Simulation summary

At the MACE-MPA-0 (machine-learned potential) level, SnZrSr2O6 (space group P4/mmm) shows a unit cell volume (Z = 1) of 143.2 Å³.
At the r²SCAN+rVV10 level, TaCo2Te2 (space group Pnma) shows a unit cell volume (Z = 4) of 391.0 Å³.
At the GGA-PBEsol level, Zr2SrBaO3N2 (space group P4/nmm) shows a unit cell volume (18 atoms) of 281.5 Å³.
At the GGA-PBEsol level, InAlGa2Se6 (space group Cm) shows a unit cell volume (20 atoms) of 466.0 Å³.
At the r²SCAN level, ordered MgS0.6Te0.4 (space group Imm2) shows a unit cell volume (20 atoms) of 531.4 Å³.
According to r²SCAN, V10Ge3Si3 (space group Fmm2) has a unit cell volume of 849.3 Å³ and a number of formula units Z of 4.
At the r²SCAN level, Zr4GaC2Bi (space group P-6m2) shows a unit cell volume of 143.0 Å³ and a number of formula units Z of 1.
According to r²SCAN, YCu4Zn8 (space group I4/mmm) has a unit cell volume of 369.5 Å³ and a number of formula units Z of 2.
According to MACE-MPA-0+D3(BJ) (machine-learned potential), Al3YO6 (space group C2/c) has a unit cell volume (40 atoms) of 431.2 Å³.
At the r²SCAN level, PdCo2Ti3Si3 (space group Amm2) shows a unit cell volume (Z = 2) of 241.2 Å³.
According to r²SCAN+rVV10, BN (space group F-43m) has a unit cell volume of 46.96 Å³ and a number of atoms in the cell of 8.
According to PET-OMAD-S (machine-learned potential), Bi2Sb2SeTe5 (space group Cm) has a unit cell volume of 631.1 Å³, a number of formula units Z of 2 and a volume per atom of 31.56 Å³.